Computed values

According to r2SCAN+SOC, Pd7Cu2 in C2/m, monoclinic has a volume of 14 Å³/atom.
At the r2SCAN+rVV10 level, Ca2SiSe4 in Pnma shows a volume of 28 Å³/atom.
According to DFT-r2SCAN, CaMnTiN3 in C2/c has a volume of 12 Å³/atom.
According to DFT-r2SCAN, BaYInO4 in P21/c has a volume of 15 Å³/atom.
According to DFT-r2SCAN, A-site-ordered spinel CuInCr4S8 has a volume of 18 Å³/atom.
At the PET-MAD-S 1.6 (machine-learned potential) level, BaCaBiF in P4/nmm shows a volume of 30 Å³/atom.
According to DFT-r2SCAN, Fr2KScF6 in Fm-3m has a volume of 20 Å³/atom.
At the DFT-r2SCAN level, NdIrH6 in R-3m, rhombohedral shows a volume of 9 Å³/atom.
According to optPBE-vdW, Pt2MoTeSe5 in Cm, monoclinic has a volume of 24 Å³/atom.
At the optB88-vdW level, Sc3N2 in P-3m1, trigonal shows a volume of 14 Å³/atom.
At the DFT-r2SCAN level, Ta3GeC2 in P63/mmc shows a volume of 13 Å³/atom.
At the DFT-r2SCAN level, KAsTeO6 in Imma, orthorhombic (no spin) shows a volume of 13 Å³/atom.
At the DFT-r2SCAN level, MoPd3Pt3 in P63/m, hexagonal shows a volume of 15 Å³/atom.
According to DFT-PBEsol, CrZrN2 in C2/m (spins parallel) has a volume of 10 Å³/atom.
According to rev-vdW-DF2, W2VSe6 in C2/m has a volume of 21 Å³/atom.
At the r2SCAN+U level, FrMn4O8 in C2/m, monoclinic shows a volume of 17 Å³/atom.